{"compound": "Sc6MgNi2", "space_group": "Immm", "method": "r²SCAN", "ε_2^inter(0.5 eV)": 55, "ε_2^inter(0.75 eV)": 52, "ε_2^inter(1 eV)": 42, "ε_2^inter(1.25 eV)": 31, "ε_2^inter(1.5 eV)": 25, "ε_2^inter(2 eV)": 16}
{"compound": "BaGa2Bi2", "space_group": "I4/mmm", "method": "r2SCAN+rVV10", "ε_2^inter(3 eV)": 19, "ε_2^inter(5 eV)": 5.8}
{"compound": "Ba2Pt", "space_group": "P-3m1", "method": "r2SCAN+rVV10", "ε_2^inter(3 eV)": 3.1, "ε_2^inter(5 eV)": 3.9}
{"compound": "Sr2Ag3Ge", "space_group": "Pmm2", "method": "r²SCAN", "ε_2^inter(3 eV)": 6.6, "ε_2^inter(5 eV)": 3.6}
{"compound": "YPd3Au2", "space_group": "Cmmm", "method": "r²SCAN", "ε_2^inter(3 eV)": 13, "ε_2^inter(5 eV)": 8.1}
{"compound": "Ti3CrCo2", "space_group": "Cmmm", "method": "r²SCAN", "ε_2^inter(0.5 eV)": 62, "ε_2^inter(0.75 eV)": 31, "ε_2^inter(1 eV)": 24, "ε_2^inter(1.25 eV)": 25, "ε_2^inter(1.5 eV)": 24, "ε_2^inter(2 eV)": 24}
{"compound": "Hf2GaN", "space_group": "P6_3/mmc", "method": "r²SCAN", "ε_2^inter(3 eV)": 17, "ε_2^inter(5 eV)": 6.3}
{"compound": "Fe2MnGa", "space_group": "I4/mmm", "method": "r²SCAN", "ε_2^inter(3 eV)": 12, "ε_2^inter(5 eV)": 6.7}